DFT results

At the DFT-r2SCAN level, K2NiF4-type Ca2SiO4 in I4/mmm shows a rms displacement along one axis at 0 K (Ca) of 0.044 Å, a rms displacement along one axis at 0 K (Si) of 0.039 Å and a rms displacement along one axis at 0 K (O) of 0.053 Å.
According to DFT-HSE06, Ca₄GeP₄ in P4₂/nmc has a theoretical band gap of 0.80 eV.
According to DFT-r2SCAN, KAgO in I4/mmm has a theoretical band gap of 1.90 eV.
At the GW (G0W0@r2SCAN) level, K₂Zr(BO₃)₂ in R-3m shows a theoretical band gap of 6.53 eV.
At the r2SCAN with HSE06 band edges level, the La_Sr defect in apatite-type strontium vanadate fluoride (site 4f at 1/3 2/3 0.0, in the growth that favours it most) (remark: further charges may be stable) shows a formation energy with Fermi level at valence band top (charge +1) of -3.94 eV and a formation energy with Fermi level at valence band top (charge 0) of 0.74 eV.
According to SOGGA, CdBH₅ in C2/c (-0.5% biaxial strain in the (001) plane) has a volume of 9.4 Å³/atom.
At the DFT-r2SCAN level, Hf₃ZrZnGa₁₁ in P4mm shows an electrons per atom (filled shells, Ga 4s) of 1.0, a band centre from the Fermi level (filled shells, Ga 4s) of -6.70 eV, an electrons per atom (filled shells, Ga 4p) of 2.1 and a band centre from the Fermi level (filled shells, Ga 4p) of -4.00 eV.
According to r2SCAN+U and HSE06, Fe₉O₁₀ in P-1 has an electronic permittivity of 5.72, an ionic permittivity of 11.7, a refractive index of 2.39, a birefringence of 0.308, a reflectance below the gap of 0.168 and an electronic polarisability of 28.9 Å³ per formula unit.